Simulation summary

r2SCAN+rVV10 run on Br2 F4 Ge1 Rb2 (I4/mmm) finished: electron effective mass = 0.61 m₀
r²SCAN run on Tl3Zn2F7 (thallium zinc fluoride) (I4/mmm) finished: electron effective mass = 0.75 m₀
r2SCAN+rVV10 run on C13H19NO2 (P-1) finished: electron effective mass = 7.90 m₀
r2SCAN+rVV10 run on Br2 Cs2 I2 Mg1 (I4/mmm) finished: electron effective mass = 0.55 m₀
r²SCAN run on Li2CdI4 (I-42m) finished: electron effective mass = 0.45 m₀
r2SCAN+U run on F6 Mn1 Rb2 Sb1 (I4/mmm) finished: electron effective mass = 10.00 m₀
r2SCAN+rVV10 run on C14H14Cl2CuN2O2 (P-1) finished: electron effective mass = 48.00 m₀
r²SCAN run on NaSrHfSbO6 (F-43m) finished: electron effective mass = 0.39 m₀
rVV10 run on Br4 Cl3 I1 (Imm2) finished: electron effective mass = 1.39 m₀
r²SCAN run on KAmO4 (potassium americium oxide) (C2/c) finished: electron effective mass = 3.30 m₀
r2SCAN+rVV10 run on Rb2NaZnCl5 (rubidium sodium zinc chloride) (Cmc2_1) finished: electron effective mass = 0.56 m₀
r²SCAN run on Ba3Al2HfO8 (barium aluminum hafnium oxide) (P-3m1) finished: electron effective mass = 0.79 m₀
r²SCAN run on O7 S3 Si2 Y4 (I4_1/amd) finished: electron effective mass = 1.50 m₀
GGA-PBEsol run on LiScAuIn (F-43m) (remark: doubtful: the gap is so narrow that the bands may be inverted) finished: electron effective mass = 0.71 m₀
r2SCAN+rVV10 run on C8H18Cu2I2N2 (P21/c) finished: electron effective mass = 1.20 m₀
r²SCAN run on Eu1 Na2 O4 Si1 (I-42m) finished: electron effective mass = 0.44 m₀
r2SCAN+U run on calcite-type ferric borate (R-3c) finished: electron effective mass = 14.00 m₀
TASK run on Au1 F6 N1 O2 (P2/m) (remark: doubtful) finished: electron effective mass = 3.11 m₀
r2SCAN+D3(BJ) run on Hf3 S4 Se8 Ti2 Zr1 (P1) (remark: doubtful: the cell may not be fully relaxed) finished: electron effective mass = 0.59 m₀
r2SCAN+rVV10 run on C18H12F4I2N2 (P-1) finished: electron effective mass = 2.20 m₀
r²SCAN run on Al1 Ga1 O8 P2 (C2) finished: electron effective mass = 0.58 m₀
MVS run on AlB4N5 (I-4m2) finished: electron effective mass = 0.48 m₀
r2SCAN+U run on Fe1 O12 P3 V2 (P-1) finished: electron effective mass = 15.00 m₀
r²SCAN run on Li3ScF6 (P-3c1) finished: electron effective mass = 13.00 m₀